{"formula": "CdMgTe2", "sg": "P3m1", "xc": "PET-OMat-S (machine-learned potential)", "unit cell volume [Å³]": 141.7, "number of formula units Z": 1}
{"formula": "tin dioxide", "sg": "P42/nmc", "xc": "r²SCAN", "unit-cell volume (Z = 2) [Å³]": 68.40}
{"formula": "AlTa", "sg": "R-3m", "xc": "GGA-PBE", "conventional cell volume (hexagonal axes) [Å³]": 103.9, "number of formula units Z": 3}
{"formula": "Al3O8ScZn2", "sg": "Cm", "xc": "SevenNet-l3i5 (machine-learned potential)", "unit cell volume [Å³]": 295.9, "number of atoms in the cell": 28}
{"formula": "Pb4Se3S", "sg": "Pm-3m", "xc": "GGA-PBE", "volume of the conventional unit cell (8 atoms) [Å³]": 237.6}
{"formula": "Co2IrPtSi4", "sg": "Pm", "xc": "LDA", "unit-cell volume [Å³]": 101.4, "number of atoms in the cell": 8}
{"formula": "BrFeI5Th", "sg": "P1", "xc": "r²SCAN+U", "unit cell volume [Å³]": 371.9, "number of atoms in the cell": 8}
{"formula": "CuNi3", "sg": "R-3m", "xc": "MEAM (force field)", "unit cell volume (hexagonal axes, 12 atoms) [Å³]": 133.5}